Simulation summary

Crystal & Symmetry & Case & Theory & Remark & Result & experiment \\
\hline
zirconium titanium telluride (ZrTiTe$_{4}$) & C2/m, monoclinic & - & r2SCAN+rVV10 & - & ΔE$_{hull}$ 15 meV/atom; atomisation energy per atom 4.41 eV per atom; density of states at the Fermi energy 0.32 per eV per atom; unrenormalised electronic heat capacity coefficient 4.50 mJ/(mol K²); crystal density 6.17 g/cm^3; spin-orbit-corrected formation energy per atom -0.924 eV per atom & - \\
yttrium gallium telluride (Y$_{3}$GaTe$_{2}$) & Immm, orthorhombic & - & r2SCAN+rVV10 & - & ΔE$_{hull}$ 19 meV/atom; atomisation energy per atom 4.85 eV per atom; density of states at the Fermi energy 0.25 per eV per atom; unrenormalised electronic heat capacity coefficient 3.54 mJ/(mol K²); crystal density 5.84 g/cm^3; spin-orbit-corrected formation energy per atom -1.331 eV per atom & - \\
copper sulfide (Cu$_{4}$S$_{3}$) & I4$_{1}$/amd, tetragonal & - & PBEsol+DMFT & - & γ$_{el}$ 11.914 mJ/(mol K²) & - \\
WMoPt$_{2}$Al$_{4}$ intermetallic & Pmmm, orthorhombic & - & PBEsol+DMFT & - & γ$_{el}$ 14.032 mJ/(mol K²) & - \\
Rb2NiRh3F12 & R-3m & - & r2SCAN+U & - & ΔE$_{hull}$ 33 meV/atom; density of states at the Fermi energy 0.27 per eV per atom; unrenormalised electronic heat capacity coefficient 11.5 mJ/(mol K²); crystal density 4.54 g/cm^3 & - \\
amorphous 53.8Ta$_{2}$O$_{5}$–46.2TiO$_{2}$ (mol%) & - & - & r2SCAN+rVV10 & a learned potential made the glass & phonon entropy S$_{ph}$ (T = 300 K) 2.33 k_B per atom; E$_{ZPE}$ 72.7 meV/atom & - \\
TiTa$_{4}$Nb$_{5}$ intermetallic & P4/mmm, tetragonal & - & r²SCAN & - & ΔE$_{hull}$ 28 meV/atom; atomisation energy per atom 6.84 eV per atom; density of states at the Fermi energy 1.33 per eV per atom; unrenormalised electronic heat capacity coefficient 31.3 mJ/(mol K²); crystal density 11.42 g/cm^3; spin-orbit-corrected formation energy per atom 0.020 eV per atom & - \\
MgAu$_{2}$In intermetallic & Pmmn, orthorhombic & - & r²SCAN & - & ΔE$_{hull}$ 39 meV/atom; atomisation energy per atom 3.15 eV per atom; density of states at the Fermi energy 0.27 per eV per atom; unrenormalised electronic heat capacity coefficient 2.56 mJ/(mol K²); crystal density 11.89 g/cm^3; spin-orbit-corrected formation energy per atom -0.416 eV per atom & - \\
yttrium cobalt germanide (Y$_{2}$CoGe$_{6}$) & Amm2, orthorhombic & - & r²SCAN & - & ΔE$_{hull}$ 50 meV/atom; atomisation energy per atom 4.50 eV per atom; density of states at the Fermi energy 0.43 per eV per atom; unrenormalised electronic heat capacity coefficient 9.00 mJ/(mol K²); crystal density 6.48 g/cm^3 & - \\
IrRhIn$_{2}$ intermetallic & P4/mmm, tetragonal & - & PBEsol+DMFT & - & γ$_{el}$ 4.332 mJ/(mol K²) & - \\
strontium copper antimonide (SrCuSb) & P6$_{3}$/mmc, hexagonal & - & r2SCAN+rVV10 & - & constant-volume heat capacity at 50 K 33.3 J/(mol K); constant-volume heat capacity at 100 K 58.5 J/(mol K); constant-volume heat capacity at 200 K 69.9 J/(mol K); constant-volume heat capacity at 298 K 72.6 J/(mol K); constant-volume heat capacity at 600 K 74.4 J/(mol K); constant-volume heat capacity at 1000 K 74.7 J/(mol K) & - \\
FeCo$_{4}$Sn$_{5}$ intermetallic & P4/mmm, tetragonal & cell parameters taken from FeCo$_{4}$Ga$_{5}$ & PBEsol+DMFT & - & γ$_{el}$ 22.31 mJ/(mol K²) & - \\
palladium telluride (Pd$_{8}$Te) & I4/mmm, tetragonal & - & r2SCAN, harmonic, at constant volume & - & C$_{V}$(298 K) from r2SCAN harmonic phonons 216.9 J/(mol K) & - \\
V3B4 & Immm & - & r²SCAN & - & isobaric heat capacity at room temperature 113.4 J/(mol K); specific heat c at room temperature 0.579 kJ/(kg K); electronic contribution to the heat capacity 2.1 J/(mol K) & heat capacity 119.01 J/(mol K) (298 K) \\
titanium nickel silicide (TiNi$_{15}$Si$_{4}$) & P4/mmm, tetragonal & - & r²SCAN & - & ΔE$_{hull}$ 5 meV/atom; atomisation energy per atom 5.10 eV per atom; density of states at the Fermi energy 0.48 per eV per atom; unrenormalised electronic heat capacity coefficient 22.6 mJ/(mol K²); crystal density 8.16 g/cm^3 & - \\
iron cobalt aluminum carbide (Fe$_{2}$CoAlC) & P4/mmm, tetragonal & - & r²SCAN & - & ΔE$_{hull}$ 200 meV/atom; atomisation energy per atom 5.09 eV per atom; density of states at the Fermi energy 0.59 per eV per atom; unrenormalised electronic heat capacity coefficient 6.90 mJ/(mol K²); crystal density 6.43 g/cm^3 & - \\
iron diboride (FeB2) & Pmmn, orthorhombic & - & PBEsol+DMFT & - & γ$_{el}$ 2.421 mJ/(mol K²) & - \\
Cu$_{10}$Sn$_{3}$ alloyed with Au at 4 of 20 Cu positions & - & - & r²SCAN & - & volume change relative to the constituent elements -7.36 %; formation energy -0.0155 eV/atom; ΔE vs. competing phases 0.054 eV/atom & - \\
Mo$_{4}$Fe$_{25}$ intermetallic & I$\bar{4}$3m, cubic & - & r²SCAN & - & ΔE$_{hull}$ 137 meV/atom; atomisation energy per atom 4.66 eV per atom; density of states at the Fermi energy 0.97 per eV per atom; unrenormalised electronic heat capacity coefficient 66.4 mJ/(mol K²); crystal density 8.25 g/cm^3 & - \\
Co$_{3}$Sn$_{2}$ alloyed with Au at 1 of 12 Co positions & - & - & r²SCAN & - & volume change relative to the constituent elements -11.0 %; formation energy 0.0343 eV/atom; ΔE vs. competing phases 0.067 eV/atom & - \\
calcium magnesium plutonium nitride (CaMgPuN$_{3}$) & P2$_{1}$/m, monoclinic & - & r²SCAN & - & ΔE$_{hull}$ 60 meV/atom; atomisation energy per atom 4.75 eV per atom; density of states at the Fermi energy 0.17 per eV per atom; unrenormalised electronic heat capacity coefficient 2.46 mJ/(mol K²); crystal density 7.27 g/cm^3; spin-orbit-corrected formation energy per atom -1.237 eV per atom & - \\
La2ScMg3 & P4/mmm & - & r²SCAN & - & ΔE$_{hull}$ 45 meV/atom; atomisation energy per atom 2.91 eV per atom; density of states at the Fermi energy 0.89 per eV per atom; unrenormalised electronic heat capacity coefficient 12.60 mJ/(mol K²); crystal density 3.83 g/cm^3 & - \\
V$_{3}$WCr intermetallic & C2/m, monoclinic & - & r²SCAN & - & ΔE$_{hull}$ 50 meV/atom; atomisation energy per atom 5.08 eV per atom; density of states at the Fermi energy 1.02 per eV per atom; unrenormalised electronic heat capacity coefficient 12.05 mJ/(mol K²); crystal density 9.67 g/cm^3; spin-orbit-corrected formation energy per atom 0.015 eV per atom & - \\
barium gold oxide (BaAuO$_{2}$) & C2/m, monoclinic & - & r²SCAN & - & lowest optical phonon frequency at Γ (imaginary shown as negative) 45.34 1/cm; linear CTE α$_{avg}$ (300 K) 8.722 10⁻⁶/K; Grüneisen γ(300 K) 1.081; constant-pressure heat capacity (Cp) at room temperature 86.56 J/(mol K); standard entropy at 298.15 K 124.24 J/(mol K) & - \\
MnNiAl$_{12}$ intermetallic & Amm2, orthorhombic & - & r²SCAN & - & ΔE$_{hull}$ 44 meV/atom; atomisation energy per atom 3.78 eV per atom; density of states at the Fermi energy 0.34 per eV per atom; unrenormalised electronic heat capacity coefficient 11.3 mJ/(mol K²); crystal density 3.46 g/cm^3 & - \\
lithium rhodium silicide (LiRhSi$_{2}$) & P4/nmm, tetragonal & - & PBEsol+DMFT & - & γ$_{el}$ 2.752 mJ/(mol K²) & - \\
GdY2Mg3ZnGa2 & Amm2 & - & r²SCAN & - & ΔE$_{hull}$ 0.0 meV/atom; atomisation energy per atom 3.23 eV per atom; density of states at the Fermi energy 0.39 per eV per atom; unrenormalised electronic heat capacity coefficient 8.28 mJ/(mol K²); crystal density 5.00 g/cm^3 & - \\
GaRhF6 & R-3 & - & r²SCAN & - & vibrational entropy at 50 K 8.0 J/(mol K); vibrational entropy at 100 K 36.8 J/(mol K); vibrational entropy at 200 K 104.0 J/(mol K); vibrational entropy at 298 K 162.4 J/(mol K); vibrational entropy at 600 K 285.6 J/(mol K); vibrational entropy at 1000 K 383.2 J/(mol K) & - \\
Na2NiH5 & P4/mmm & - & r²SCAN & - & ΔE$_{hull}$ 0.0 meV/atom; atomisation energy per atom 2.56 eV per atom; density of states at the Fermi energy 0.08 per eV per atom; unrenormalised electronic heat capacity coefficient 1.44 mJ/(mol K²); crystal density 2.21 g/cm^3 & - \\
IrRhCo$_{2}$ intermetallic & I$\bar{4}$m2, tetragonal & - & PBEsol+DMFT & - & γ$_{el}$ 28.372 mJ/(mol K²) & - \\
hafnium digermanide (HfGe2) & Cmcm, orthorhombic & - & r²SCAN & - & constant-volume heat capacity at 50 K 21.9 J/(mol K); constant-volume heat capacity at 100 K 50.1 J/(mol K); constant-volume heat capacity at 200 K 66.9 J/(mol K); constant-volume heat capacity at 298 K 71.1 J/(mol K); constant-volume heat capacity at 600 K 73.8 J/(mol K); constant-volume heat capacity at 1000 K 74.4 J/(mol K) & - \\
MnIn2Cr2S6 & C2/m & - & r²SCAN & - & vibrational entropy at 50 K 29 J/(mol K); vibrational entropy at 100 K 103 J/(mol K); vibrational entropy at 200 K 242 J/(mol K); vibrational entropy at 298 K 340 J/(mol K); vibrational entropy at 600 K 524 J/(mol K); vibrational entropy at 1000 K 662 J/(mol K) & - \\